[DFT-r2SCAN] monoclinic BaSr2TcO6 (Pc): E_above_hull = 19 meV atom⁻¹, atomization energy per atom = 5.46 eV per atom, density of states at the Fermi level = 0.11 per eV per atom, unrenormalised electronic heat capacity coefficient = 2.6 mJ/(mol K²), theoretical density = 5.56 g/cm³